Calculations on Y2PdAl6Si4 (R-3m) with DFT-r2SCAN yield a shear modulus μ of 52.0 GPa, a modulus of elasticity in tension of 131 GPa, a negative ratio of transverse to axial strain of 0.26, a density of 3.67 g/cm^3, a hydrostatic bulk modulus of 89.9 GPa and a universal elastic anisotropy index of 0.25. With DFT-r2SCAN, we obtain for Al2 N1 Y6 (Fm-3m) a shear modulus μ of 45 GPa and a modulus of elasticity in tension of 109 GPa. With DFT-r2SCAN, we obtain for NdIr4B4 (P42/n) a shear modulus μ of 86.9 GPa, a modulus of elasticity in tension of 233 GPa, a negative ratio of transverse to axial strain of 0.34, a density of 13.6 g/cm^3, a hydrostatic bulk modulus of 245 GPa and a universal elastic anisotropy index of 0.31. With DFT-r2SCAN, we obtain for Ba2 O8 Pt3 (C2/m) a shear modulus μ of 33.1 GPa, a modulus of elasticity in tension of 90.7 GPa, a negative ratio of transverse to axial strain of 0.37, a density of 8.22 g/cm^3, a hydrostatic bulk modulus of 114 GPa and a universal elastic anisotropy index of 1.3. With r2SCAN+U, we obtain for F7 Mn1 Rb1 Zr1 (Cmcm) a shear modulus μ of 28.8 GPa, a modulus of elasticity in tension of 75.5 GPa, a negative ratio of transverse to axial strain of 0.31, a density of 3.99 g/cm^3, a hydrostatic bulk modulus of 65.3 GPa and a universal elastic anisotropy index of 1.3. Calculations on Ir3 V2 Zn1 (P4/mmm) with DFT-r2SCAN yield a shear modulus μ of 124 GPa, a modulus of elasticity in tension of 320 GPa, a negative ratio of transverse to axial strain of 0.29, a density of 15 g/cm^3, a hydrostatic bulk modulus of 254 GPa and a universal elastic anisotropy index of 0.45. When CaSO4 (P6222) is measured, the density is 2.61 g/cm³ (γ). When CaSO4 (anhydrite, Cmcm) is measured, the shear modulus is 34 GPa, the Young's modulus is 87 GPa, the Poisson's ratio is 0.26 and the bulk modulus is 54 GPa. With DFT-r2SCAN, we obtain for gamma-CaSO4 (P6_222) a shear modulus μ of 37.4 GPa, a modulus of elasticity in tension of 94.4 GPa, a negative ratio of transverse to axial strain of 0.26, a density of 2.55 g/cm^3, a hydrostatic bulk modulus of 65.5 GPa and a universal elastic anisotropy index of 0.14. With DFT-r2SCAN, we obtain for HfMoIr6 (P4/mmm) a shear modulus μ of 214 GPa, a modulus of elasticity in tension of 527 GPa, a negative ratio of transverse to axial strain of 0.23, a density of 19.9 g/cm^3, a hydrostatic bulk modulus of 329 GPa and a universal elastic anisotropy index of 0.26. With DFT-PBEsol, we obtain for C1 In1 Ti1 Zr1 (P6_3mc) a shear modulus μ of 94 GPa and a modulus of elasticity in tension of 228 GPa. Calculations on FeIr5 (Cmmm) with DFT-r2SCAN yield a shear modulus μ of 191 GPa, a modulus of elasticity in tension of 479 GPa, a negative ratio of transverse to axial strain of 0.26, a density of 20.2 g/cm^3, a hydrostatic bulk modulus of 326 GPa and a universal elastic anisotropy index of 0.28. With DFT-r2SCAN, we obtain for N2 Sn1 Ti4 Zn1 (P-6m2) a shear modulus μ of 95.0 GPa, a modulus of elasticity in tension of 236 GPa, a negative ratio of transverse to axial strain of 0.24, a density of 6.14 g/cm^3, a hydrostatic bulk modulus of 153 GPa and a universal elastic anisotropy index of 0.02. Calculations on Ga2Se2S (Cc) with DFT-r2SCAN yield a shear modulus μ of 22.5 GPa, a modulus of elasticity in tension of 55.2 GPa, a negative ratio of transverse to axial strain of 0.23, a density of 4.49 g/cm^3, a hydrostatic bulk modulus of 31.9 GPa and a universal elastic anisotropy index of 0.45.